Calculated properties

Compound	Symmetry	System	Theory	Result
Ti5Cu4Al	P4/mmm	-	MACE-MPA-0 (machine-learned potential)	lowest Γ-point phonon frequency excluding acoustic modes (imaginary reported as negative) 63.06 cm^-1
Mg2CdSnS4	R3m, #160	at the lattice parameters of Mg2CdZnS4	r2SCAN	lowest Γ-point phonon frequency excluding acoustic modes (imaginary reported as negative) 77.35 cm^-1
SrNiRuGe2	I-4m2, #119	+3% (001) biaxial strain, out-of-plane dimension fixed	MACE-MPA-0 (machine-learned potential)	lowest Γ-point phonon frequency excluding acoustic modes (imaginary reported as negative) 98.33 cm^-1
K2Mg2Si2O7	P-31m, #162	-	r2SCAN	lowest Γ-point phonon frequency excluding acoustic modes (imaginary reported as negative) 138.3 cm^-1; average lattice thermal conductivity at 300 K 7.583 W m⁻¹ K⁻¹; κ_L (⊥ c, 300 K) 6.542 W m⁻¹ K⁻¹; phonon thermal conductivity along the c-axis at 300 K 9.665 W m⁻¹ K⁻¹; lattice thermal conductivity (κ_xx + κ_yy + κ_zz)/3 at 300 K with one isotope per element 7.687 W m⁻¹ K⁻¹
CuCd2GaSe4	I-4, #82	at the lattice parameters of CuCd2GaS4	HSE12s	lowest Γ-point phonon frequency excluding acoustic modes (imaginary reported as negative) 21.85 cm^-1
CsTaOBrF3	P1, #1	-	HSE06+D3(BJ)	lowest Γ-point phonon frequency excluding acoustic modes (imaginary reported as negative) 58.57 cm^-1
hcp Al	P63/mmc, #194	-1.6% uniaxial deformation along [0001]	PBEsol	lowest Γ-point phonon frequency excluding acoustic modes (imaginary reported as negative) 156.1 cm^-1
Fe4Ga3Si	Im-3m, #229	-	MACE-MPA-0 (machine-learned potential)	lowest Γ-point phonon frequency excluding acoustic modes (imaginary reported as negative) 89.70 cm^-1
Cd2SeTe	R3m, #160	-	Stillinger-Weber (force field)	lowest Γ-point phonon frequency excluding acoustic modes (imaginary reported as negative) 40.80 cm^-1
CdGa2O4	P-42m, #111	-	r2SCAN	lowest Γ-point phonon frequency excluding acoustic modes (imaginary reported as negative) 86.85 cm^-1; average lattice thermal conductivity at 300 K 13.11 W m⁻¹ K⁻¹; κ_L (⊥ c, 300 K) 15.74 W m⁻¹ K⁻¹; phonon thermal conductivity along the c-axis at 300 K 7.840 W m⁻¹ K⁻¹; lattice thermal conductivity (κ_xx + κ_yy + κ_zz)/3 at 300 K with one isotope per element 13.37 W m⁻¹ K⁻¹
BaSr2AlO	P4/mmm, #123	-	HSE06	lowest Γ-point phonon frequency excluding acoustic modes (imaginary reported as negative) 67.99 cm^-1
HfSnS2Se2	Cm, #8	-1.5% uniaxial deformation along [001]	r2SCAN+D3(BJ)	lowest Γ-point phonon frequency excluding acoustic modes (imaginary reported as negative) 51.88 cm^-1
SnGeSi4	P3m1	at 2 GPa	r2SCAN	lowest Γ-point phonon frequency excluding acoustic modes (imaginary reported as negative) 62.86 cm^-1; average lattice thermal conductivity at 300 K 51.53 W m⁻¹ K⁻¹; κ_L (⊥ c, 300 K) 58.81 W m⁻¹ K⁻¹; phonon thermal conductivity along the c-axis at 300 K 36.99 W m⁻¹ K⁻¹; lattice thermal conductivity (κ_xx + κ_yy + κ_zz)/3 at 300 K with one isotope per element 61.69 W m⁻¹ K⁻¹
orthorhombic BeSiN2	Pna21, #33	under biaxial strain of +0.8% in the (001) plane	r2SCAN	lowest Γ-point phonon frequency excluding acoustic modes (imaginary reported as negative) 304.3 cm^-1; relative permittivity ε_r (electronic contribution, averaged over directions) 4.279; directionally averaged long-wavelength refractive index 2.068
Pd3Au	I4/mmm, #139	-2.25% (100) biaxial strain, out-of-plane dimension fixed	r2SCAN	lowest Γ-point phonon frequency excluding acoustic modes (imaginary reported as negative) 135.9 cm^-1
CdCuOS	P4/nmm, #129	-	PBEsol	lowest Γ-point phonon frequency excluding acoustic modes (imaginary reported as negative) 26.62 cm^-1
TiW3S5Te3	P3m1	-	rVV10	lowest Γ-point phonon frequency excluding acoustic modes (imaginary reported as negative) 14.59 cm^-1
La2AgAl7	P4mm, #99	-	HISS	lowest Γ-point phonon frequency excluding acoustic modes (imaginary reported as negative) 63.60 cm^-1
CaCdSi	P4/nmm	-	PBEsol	lowest Γ-point phonon frequency excluding acoustic modes (imaginary reported as negative) 100.2 cm^-1; phonon-limited basal-plane resistivity at 300 K 40.99 uOhm cm; 300 K lattice-scattering resistivity along c 79.07 uOhm cm; dimensionless electron–phonon coupling λ_el-ph 0.208; mean free path of electrons at 300 K 9.801 nm
BaSm2O3	P-3m1	-	MACE-MPA-0 (machine-learned potential)	lowest Γ-point phonon frequency excluding acoustic modes (imaginary reported as negative) 71.14 cm^-1
Sc2CF2	R-3m, #166	under biaxial strain of +0.75% in the (0001) plane	HSE06+D3	lowest Γ-point phonon frequency excluding acoustic modes (imaginary reported as negative) 174.8 cm^-1
TaNb2Mo3Al2	C2, #5	-	PBEsol	lowest Γ-point phonon frequency excluding acoustic modes (imaginary reported as negative) 105.2 cm^-1; dimensionless electron–phonon coupling λ_el-ph 0.838; mean free path of electrons at 300 K 1.540 nm
VRu2Zn	P4/mmm, #123	-	HSE06	lowest Γ-point phonon frequency excluding acoustic modes (imaginary reported as negative) 98.10 cm^-1
MgTe	R-3m, #166	+1% uniaxial deformation along [11-20]	rVV10	lowest Γ-point phonon frequency excluding acoustic modes (imaginary reported as negative) 58.18 cm^-1